First-principles data

CuAlSnS4 (P4_122) | r2SCAN+rVV10 | magnetic moment 0.00 μB per formula unit
CaCrF6 (R-3) | r2SCAN+U | magnetic moment 2.0 μB/formula unit